Calculated properties

Ga₄SiO₈ (C2/m), Sn-for-Ga substitution, 4i site, fractional coordinates 0.24, 0, 0.64, growth regime where this defect forms most readily | r2SCAN with HSE06 band edges (remark: further charges may be stable) | formation energy with Fermi level in mid gap: -0.08 eV
TaN(101̄0) (P6̄m2) on top of monoclinic Al₂O₃(100) | r2SCAN+rVV10 | shortest distance across: 1.94 Å | interface dipole: 0.753 eV
Ba₂CuCoN₂ (Fmmm) | r2SCAN | density: 5.78 g/cm³ | energy above competing phases: 34 meV/atom | cohesive energy: 4.20 eV/atom | states at Fermi level: 0.12 per eV per atom
Tl(HF)2(AsF6)F2 (P21/c) | HSE06 | calculated least direct gap: 3.95 eV | calculated band gap with spin-orbit coupling: 3.91 eV | calculated least direct gap with spin-orbit coupling: 3.91 eV